Simulation summary

* YNi2Ge2 [P4/nmm]: r2SCAN zz component of the Y electric-field-gradient tensor in its principal axis system 2.18 ×10²¹ V/m², EFG asymmetry parameter η at the Y site 0.00